We ran PBE+D3 on monoclinic magnesium thiogallate in C2/c and found that its cell volume (Z = 12) is 1729 Å³.
When orthorhombic B3AlSb3As in Pmm2 is calculated with MACE-MPA-0 (machine-learned potential), the unit-cell volume (8 atoms) is 156.1 Å³.
When orthorhombic MgCoAu in Amm2 is calculated with PBE, the volume of the unit cell (12 atoms) is 189.1 Å³.
When monoclinic InSb3SeTe5 in Pm is calculated with vdW-DF3-opt2, the unit cell volume is 312.2 Å³ and the number of formula units Z is 1.
When α-tin is calculated with LDA, the volume of the unit cell (8 atoms) is 263.6 Å³ and the volume per atom is 32.95 Å³.
When cubic zirconium nitride fluoride in F-43m is calculated with PBEsol, the cell volume is 136.6 Å³, the number of atoms in the cell is 12 and the volume per atom is 11.39 Å³.
When CeCoGe in P4/nmm is calculated with r²SCAN, the volume of the conventional unit cell (6 atoms) is 117.5 Å³ and the volume per atom is 19.59 Å³.
When cubic indium arsenide in Pa-3 is calculated with PET-MAD-S 1.6+D3(BJ) (machine-learned potential), the cell volume (16 atoms) is 409.6 Å³.
We ran SOGGA on tetragonal Mo2WGe2 in P4/mbm and found that its cell volume V is 148.8 Å³, its number of formula units Z is 2 and its volume per atom is 14.88 Å³.
We ran HSE06 on LiSr2LaSe4 in P2/m and found that its cell volume is 229.3 Å³ and its number of formula units Z is 1.
When tetragonal TaMoN in P4/nmm is calculated with r²SCAN, the conventional cell volume (6 atoms) is 73.98 Å³.
We ran MACE-MPA-0 (machine-learned potential) on orthorhombic Ta3V2Ni in Cmmm and found that its conventional cell volume (Z = 2) is 183.2 Å³ and its volume per atom is 15.27 Å³.